DFT results

crystal & space group & method & calculated energy gap including spin-orbit interaction [eV] \\
\hline
IrLa$_2$Ba & R$\bar{3}$m & r2SCAN & 0.00 \\